## hexagonal Sn2In3RhCa3 in P-62m
r2SCAN meta-GGA results
bare intraband plasma frequency ħω_p: 3.65 eV
unscreened plasma energy (minimum over polarisation directions): 3.59 eV
lowest-energy plasmon: 12.24 eV
Q_LSP (−ε′/ε″) at 633 nm: 0.03
percentage of solar radiation absorbed by an opaque slab: 46 %
daylight transmission at 10 nm thickness: 24 %

## rhombohedral W8Zr3Hf in R3m
r2SCAN meta-GGA results
bare intraband plasma frequency ħω_p: 4.57 eV
lowest-energy plasmon: 20.50 eV
percentage of solar radiation absorbed by an opaque slab: 42 %
daylight transmission at 10 nm thickness: 12 %
width of the hyperbolic frequency range: 0.00 eV
interband ε2 averaged over 800–2500 nm: 27

## PdCuZn3 in Pnma
r2SCAN meta-GGA results
bare intraband plasma frequency ħω_p: 7.38 eV
unscreened plasma energy (minimum over polarisation directions): 7.03 eV
lowest-energy plasmon: 12.58 eV
Q_LSP (−ε′/ε″) at 633 nm: 2.5
percentage of solar radiation absorbed by an opaque slab: 22 %
daylight transmission at 10 nm thickness: 47 %

## tetragonal In3Pt4Mg in I4/mmm
r2SCAN meta-GGA results
bare intraband plasma frequency ħω_p: 7.43 eV
unscreened plasma energy (minimum over polarisation directions): 5.44 eV
lowest-energy plasmon: 14.72 eV
Q_LSP (−ε′/ε″) at 633 nm: 0.93
percentage of solar radiation absorbed by an opaque slab: 31 %

## tetragonal BiIn3Au4Ba2 in P-4m2
r2SCAN meta-GGA results
bare intraband plasma frequency ħω_p: 3.39 eV
unscreened plasma energy (minimum over polarisation directions): 2.24 eV
lowest-energy plasmon: 9.92 eV
Q_LSP (−ε′/ε″) at 633 nm: 0.60
percentage of solar radiation absorbed by an opaque slab: 35 %
daylight transmission at 10 nm thickness: 29 %

## tetragonal AuCoSc2 in P4/mmm
r2SCAN meta-GGA results
bare intraband plasma frequency ħω_p: 4.69 eV
unscreened plasma energy (minimum over polarisation directions): 2.40 eV
lowest-energy plasmon: 12.72 eV
percentage of solar radiation absorbed by an opaque slab: 45 %
daylight transmission at 10 nm thickness: 33 %
width of the hyperbolic frequency range: 0.27 eV

## cubic InZnAgLa in F-43m
r2SCAN meta-GGA results
bare intraband plasma frequency ħω_p: 5.52 eV
lowest-energy plasmon: 12.15 eV
Q_LSP (−ε′/ε″) at 633 nm: 0.69
percentage of solar radiation absorbed by an opaque slab: 38 %
daylight transmission at 10 nm thickness: 30 %
interband ε2 averaged over 800–2500 nm: 24

## cubic RhGdNaH6 in F-43m
r2SCAN meta-GGA results
bare intraband plasma frequency ħω_p: 2.79 eV
lowest-energy plasmon: 13.15 eV
percentage of solar radiation absorbed by an opaque slab: 69 %
daylight transmission at 10 nm thickness: 83 %
interband ε2 averaged over 800–2500 nm: 9.0

## trigonal U2N2Se in P-3m1
r2SCAN meta-GGA results
bare intraband plasma frequency ħω_p: 0.96 eV
unscreened plasma energy (minimum over polarisation directions): 0.18 eV
percentage of solar radiation absorbed by an opaque slab: 68 %
daylight transmission at 10 nm thickness: 59 %
interband ε2 averaged over 800–2500 nm: 11

## tetragonal SnAg2Ca3 in P4/mmm
r2SCAN meta-GGA results
bare intraband plasma frequency ħω_p: 5.61 eV
unscreened plasma energy (minimum over polarisation directions): 4.12 eV
lowest-energy plasmon: 10.92 eV
Q_LSP (−ε′/ε″) at 633 nm: 0.87
percentage of solar radiation absorbed by an opaque slab: 32 %
daylight transmission at 10 nm thickness: 45 %

## LaYAgGa in F-43m
r2SCAN meta-GGA results
bare intraband plasma frequency ħω_p: 2.21 eV
lowest-energy plasmon: 12.03 eV
percentage of solar radiation absorbed by an opaque slab: 44 %
daylight transmission at 10 nm thickness: 26 %
interband ε2 averaged over 800–2500 nm: 37

## Y2RhSnSi in C2/m
r2SCAN meta-GGA results
bare intraband plasma frequency ħω_p: 2.37 eV
unscreened plasma energy (minimum over polarisation directions): 1.79 eV
lowest-energy plasmon: 15.37 eV
percentage of solar radiation absorbed by an opaque slab: 52 %
daylight transmission at 10 nm thickness: 29 %
width of the hyperbolic frequency range: 0.00 eV